{"formula": "Y2ScMg8", "sg": "C2/m", "xc": "r2SCAN", "principal component of the electric field gradient at the yttrium site [×10²¹ V/m²]": 2.48, "EFG asymmetry (Y)": 0.16, "principal component of the electric field gradient at the scandium site [×10²¹ V/m²]": 0.85, "EFG asymmetry (Sc)": 0.72, "Sc quadrupolar coupling constant CQ (absolute value) [MHz]": 4.51, "position of the highest-frequency peak in the scandium NQR spectrum [MHz]": 0.913}